First-principles data

Calculations on Ba3Sr3Mg3Zn2HgN3 in Pmmm with HSE06 hybrid DFT yield a volume of the conventional unit cell of 392.2 Å³ and a number of atoms in the cell of 15.
Calculations on NdSmCl$_3$ in No. 12 with r2SCAN+rVV10 yield a cell volume V of 555.4 Å³ and a number of atoms in the cell of 20.
With r2SCAN meta-GGA, we obtain for V3SiC2 in P63/mmc a unit-cell volume of 125.3 Å³, a number of formula units Z of 2 and a volume per atom of 10.44 Å³.
Calculations on rutile-type ZrO$_2$ with DFT (PBE) yield a volume of the conventional unit cell (Z = 2) of 78.30 Å³.
With r2SCAN meta-GGA, we obtain for PtGe$_4$ in No. 68 a unit cell volume (20 atoms) of 355.8 Å³ and a volume per atom of 17.79 Å³.
Calculations on Tl$_3$IO$_6$ in No. 146 with r2SCAN meta-GGA yield a volume of the unit cell (hexagonal axes) of 559.2 Å³ and a number of atoms in the cell of 30.
With DFT-LDA, we obtain for MgSc2Ir in P4/mmm a volume of the conventional unit cell (Z = 1) of 77.01 Å³.
Calculations on Fe$_6$PtGe in No. 123 with PET-OMat-S (machine-learned potential) yield a unit cell volume of 99.72 Å³, a number of atoms in the cell of 8 and a volume per atom of 12.46 Å³.
Calculations on Cu$_2$TaNb$_3$Sb$_6$ in No. 42 with DFT (PBEsol) yield a cell volume (48 atoms) of 923.2 Å³.
Calculations on MgO in No. 225 with PBE+D3 yield a conventional cell volume (Z = 4) of 74.48 Å³.
With PET-OMat-S (machine-learned potential), we obtain for CoNiGe$_4$ in No. 166 a unit-cell volume (hexagonal axes, Z = 3) of 274.8 Å³.
Calculations on CsMgP in No. 129 with DFT (PBEsol) yield a unit cell volume of 169.4 Å³ and a number of atoms in the cell of 6.
Calculations on V$_2$CoMg in No. 216 with BEEF-vdW yield a unit cell volume (Z = 4) of 223.2 Å³.
Calculations on α-GeS with r2SCAN+rVV10 yield a unit cell volume of 168.5 Å³ and a number of atoms in the cell of 8.
With r2SCAN+rVV10, we obtain for BiSnF$_5$ in No. 9 a unit cell volume (28 atoms) of 423.1 Å³.
Calculations on TaP in P63mc with r2SCAN meta-GGA yield a cell volume (Z = 2) of 78.34 Å³.
With PBE+D3(BJ), we obtain for B$_4$N$_3$Sb in No. 25 a volume of the unit cell of 106.8 Å³ and a number of formula units Z of 1.
Calculations on Cs$_2$O in No. 166 with revPBE+D3(BJ) (remark: doubtful: it relaxed to a cell whose proportions differ from the given one's by over 8%) yield a conventional cell volume (hexagonal axes, Z = 3) of 317.8 Å³.
Calculations on WMoSiN in Pmm2 with optB88-vdW yield a volume of the conventional unit cell (Z = 1) of 51.93 Å³.
With r2SCAN+rVV10, we obtain for Y$_2$Ge$_2$O$_7$ in No. 11 a unit cell volume (Z = 2) of 297.9 Å³.
With r2SCAN+U, we obtain for KCoAsO$_4$ in No. 148 a unit cell volume (hexagonal axes, Z = 6) of 632.5 Å³.
With HSE06 hybrid DFT, we obtain for LiZnAsO$_4$ in No. 82 a conventional cell volume (Z = 2) of 182.0 Å³.
Calculations on Ba$_2$SrTl$_3$S$_3$Cl$_3$ in No. 8 with optPBE-vdW yield a volume of the conventional unit cell of 813.5 Å³ and a number of formula units Z of 2.
With MACE-MPA-0 (machine-learned potential), we obtain for CoAuAgIn2 in P3m1 a unit cell volume of 98.82 Å³ and a number of atoms in the cell of 5.
With r2SCAN meta-GGA, we obtain for TaV$_2$N$_3$ in No. 123 a volume of the conventional unit cell (6 atoms) of 65.85 Å³.
With MACE-MPA-0 (machine-learned potential), we obtain for Ag$_2$CoSn in No. 6 a unit cell volume (8 atoms) of 139.4 Å³ and a volume per atom of 17.43 Å³.
With DFT (PBEsol), we obtain for TaSnC$_2$ in No. 115 a cell volume of 60.43 Å³, a number of formula units Z of 1 and a volume per atom of 15.11 Å³.
Calculations on K$_2$Ag$_2$SiTe$_4$ in No. 72 with r2SCAN+rVV10 yield a volume of the unit cell of 1132 Å³ and a number of formula units Z of 4.
With r2SCAN+rVV10, we obtain for 1T-Sc$_2$CCl$_2$ a cell volume V (5 atoms) of 90.15 Å³ and a volume per atom of 18.03 Å³.
Calculations on GaSbBN3 in P3m1 with DFT (PBE) yield a unit cell volume (Z = 1) of 66.79 Å³.
With DFT (PBEsol), we obtain for InScSi$_2$O$_7$ in No. 5 a cell volume of 259.5 Å³ and a number of atoms in the cell of 22.
Calculations on CsWAsO6 in P3, trigonal with r2SCAN meta-GGA yield a unit cell volume of 150.7 Å³, a number of atoms in the cell of 9 and a volume per atom of 16.74 Å³.